First-principles data

Q: What does vdW-DF-C09 give for ScCuO2 in C2/m?
A: The volume of the unit cell is 100.9 Å³ and the number of formula units Z is 2.

Task: estimate the HSE06+D3(BJ) result for C20H28Br2O4 in P2_1/c (remark: doubtful: the cell isn't fully relaxed).
Answer: cell volume (Z = 2) 1035 Å³ and volume per atom 9.579 Å³